r2SCAN meta-GGA gives Rb2PbPuO6 (R-3m) an average Bader volume of Rb of 22.7 Å3, an average Bader volume of Pb of 16.9 Å3, an average Bader volume of Pu of 13.0 Å3 and an average Bader volume of O of 14.5 Å3.

r2SCAN meta-GGA predicts that Y2PdGa6 (P-3m1) has a gallium 4p occupation number per atom of 2.1 and an occupied Ga 4p band centre relative to EF of -3.41 eV.

r2SCAN meta-GGA gives V4NiAuC2 (P-6m2) a total magnetic moment per atom of 0.03 Bohr magnetons per atom.

r2SCAN meta-GGA gives Sr2Pd4Zn5 (Fmmm) a ρλ along the worst axis of 37.1 ×10⁻¹⁶ Ω m².

r2SCAN meta-GGA gives Sr2Zn17 (R-3m) a distance between nearest zinc atoms of 2.59 angstrom and a distance between the nearest strontium and zinc atoms of 3.19 angstrom.

r²SCAN with HSE06's shift predicts that amorphous Zn0.33In0.29Ga0.28Si0.1O1.38 (remark: a learned potential made the glass) has a refractive index at 633 nm of 1.961.

r²SCAN+rVV10 with HSE06 band edges predicts that I41/a CaZnF4(101) on I-42d CuInS2(101) has a valence-band offset (CaZnF4 minus CuInS2) of -4.15 eV and a conduction-band offset (CaZnF4 minus CuInS2) of 2.49 eV.

r²SCAN+rVV10 gives Mo3CoP4 (P-6m2) an atomic volume of 13.6 Å^3/atom.

r2SCAN meta-GGA predicts that ScO2 (Immm) has an atomic volume of 13.3 Å^3/atom.

r²SCAN+U predicts that AgVF5 (C2/c) has a calculated electronic band gap of 0.80 eV.

r2SCAN meta-GGA predicts that Y6Rh2Bi (Immm) has an yttrium 4d occupation number per atom of 2.0, an occupied Y 4d band centre relative to EF of -1.77 eV, a rhodium 4d occupation number per atom of 8.4, an occupied Rh 4d band centre relative to EF of -2.71 eV, a bismuth 6s occupation number per atom of 1.6 and an occupied Bi 6s band centre relative to EF of -11.57 eV.

r2SCAN meta-GGA predicts that Lu5Si3C (P63/mcm) has a ρλ along the worst axis of 46.4 ×10⁻¹⁶ Ω m².

r2SCAN meta-GGA gives HfZrBiAs (P-3m1) an unscreened free-carrier plasma energy ħω_p of 2.35 eV, a smallest eigenvalue of the unscreened plasma frequency tensor of 2.08 eV, a lowest plasmon frequency of 17.61 eV, a solar absorptance of an opaque sample of 48 %, a visible light transmittance of a 10 nm film of 27 % and a spectral extent of optical hyperbolicity of 0.00 eV.

r2SCAN meta-GGA gives Tb4Si3S12 (P21/c) an average Bader charge of Tb of 2.00 e, an average Bader charge of Si of 2.73 e and an average Bader charge of S of -1.35 e.

r2SCAN meta-GGA predicts that La3Ni3Ge2 (Cmcm) has a formation energy from the elements of -0.57 eV/atom.

r2SCAN meta-GGA predicts that Cd3Zn3SeTe5 (P3m1) has a lowest ω_opt(Γ) (< 0 if imaginary) of 20.37 1/cm.

r²SCAN+rVV10 shifted to the HSE06 gap predicts that C28H32N6 (P-1) has a refractive index at 589 nm at 3° to the c axis of 1.66, a principal refractive index at 589 nm approximately along b* of 1.76 and a real part of the refractive index at 589 nm with the electric field 7° off the a axis of 1.81.

r2SCAN meta-GGA predicts that Pt3Ta on amorphous Al2O3 (remark: a learned potential made the glass; this method failed a lab check: effective work function on HfO₂) has an effective workfunction Φ_eff of 4.641 eV.

r²SCAN+rVV10 predicts that Hf3ZrBi4 (Pmmn) has a d_interlayer (bulk) of 6.96 angstrom and a nearest atom-pair distance across the interlayer gap of 3.74 angstrom.

r²SCAN+U+rVV10 predicts that Ti3SeCl7 (P3) (at 600 K) has a frequency at 50% cumulative lattice thermal conductivity for 100 nm grains of 46 1/cm and a frequency at 90% cumulative lattice thermal conductivity for 100 nm grains of 118 1/cm.

r²SCAN with HSE06 band edges predicts that Cl_O in GeAs2O4 (P21/c) (site 4e at 0.46 0.11 0.75, in the growth that favours it most) (remark: further charges may be stable) has a formation energy in the +1 charge state with the Fermi level at the valence band maximum of -0.51 eV, a formation energy in the 0 charge state with the Fermi level at the valence band maximum of 1.62 eV and a formation energy in the -1 charge state with the Fermi level at the valence band maximum of 3.65 eV.

r²SCAN shifted to the HSE06 gap gives LiCuSnS3 (P21/m) a static index of refraction (electronic only) of 2.73, an electronic contribution to the dielectric constant of 7.46, a refractive index at 589 nm of 3.18, an optical anisotropy Δn in the long-wavelength limit of 0.575, a birefringence value (Δn) at λ = 589 nm of 1.249 and a direct absorption onset at α = 1 μm⁻¹ of 1.19 eV.

r2SCAN meta-GGA gives Mg3ZnIn (C2/m) an unscreened free-carrier plasma energy ħω_p of 7.35 eV, a smallest eigenvalue of the unscreened plasma frequency tensor of 6.97 eV, a lowest plasmon frequency of 11.43 eV, a plasmonic quality factor −ε1/ε2 at 633 nm of 1.8, a solar absorptance of an opaque sample of 14 % and a visible light transmittance of a 10 nm film of 15 %.

r2SCAN meta-GGA predicts that AgCd2AlS4 (I-42m) has a lowest ω_opt(Γ) (< 0 if imaginary) of 42.60 1/cm, an average high-frequency dielectric constant of 5.338 and a mean long-wavelength refractive index of 2.310.

r2SCAN meta-GGA predicts that CuAl5Se8 (P-42m) has a copper 3d occupation number per atom of 9.8, a mean energy of the filled copper 3d states measured from the valence band edge of -1.24 eV, an aluminum 3p occupation number per atom of 1.6, a selenium 4p occupation number per atom of 4.6 and a mean energy of the filled selenium 4p states measured from the valence band edge of -3.53 eV.

r2SCAN meta-GGA predicts that Cu2AuIn4 (R-3m) has a DOS at EF of 0.33 per eV per atom.

r²SCAN+rVV10 gives Sr2PtZn (P63/mmc) an incompressibility of 28 GPa.

r²SCAN+D3(BJ) gives Au3SF2 (Immm) (+1.6% uniaxial strain along [100]) (remark: without LO-TO splitting) an ω_max(Γ) of 350 1/cm.

In the lab, PbO (phase not stated) shows a band gap of 2.8 eV. HSE06 hybrid DFT predicts that PbO (Aem2) has a calculated electronic band gap of 2.56 eV.

r2SCAN meta-GGA gives MgCrN2 (P63/mmc) (at 300 K) a lattice thermal conductivity along the a axis of 60 W/(m·K), a phonon thermal conductivity along b of 60 W/(m·K) and a κL,c of 40 W/(m·K).

HSE06 hybrid DFT predicts that Mg_Al in amorphous O-Al-Hf (25 at.% Al and 12.5 at.% Hf, balance O) (remark: this method failed its lab check; a learned potential made the glass) has a std. dev. of the 0/-1 charge transition level (above VBM, over sites) of 0.15 eV.

DFT (PBEsol) predicts that La6Co2Ni (P-31m) has an incompressibility of 23 GPa.